crystal	space group	theory	spin magnetisation [T]
Ni3Zn	I4/mmm	r²SCAN + SOC	0.41
rhombohedral Nb3Fe8Cu	R3m	r²SCAN + SOC	1.15
hexagonal NbCrSi	P-62m	r²SCAN + SOC	0.58
tetragonal LaCo2SbAs	P4/nmm	r²SCAN + SOC	0.17
tetragonal SrEuGe2N4	I-4	r²SCAN + SOC	0.72
trigonal NbFe8Al3	P3m1	r²SCAN + SOC	1.26
orthorhombic Hf2ZrCo2Si3	Cmcm	r²SCAN + SOC	0.14
monoclinic Ta2Co3Ni2	C2/m	r²SCAN + SOC	0.39
orthorhombic LaCo6Zn6	Immm	r²SCAN + SOC	0.55
VFe4Au	F-43m	r²SCAN + SOC	1.14
orthorhombic CoNi14Cu	Amm2	r²SCAN + SOC	0.84